First-principles data

When monoclinic Rb2KTlF4 (P2/m) is calculated with r2SCAN, the atomic volume is 21.3 Å³/atom.
We ran HSE06 on a (11-20)-oriented surface of rhombohedral Ga7Te10 (R32) (Te termination above 2 Te, from the bulk band edges) and found that its conduction band minimum below the vacuum level is 3.73 eV.
When monoclinic SrTcO4I (C2/m) is calculated with r2SCAN+rVV10, the formation energy from the elements is -1.94 eV atom⁻¹.
When orthorhombic BaGa2Te2Se2 (Cccm) is calculated with r2SCAN+rVV10, the ΔE(VB1–VB2) is 0.21 eV.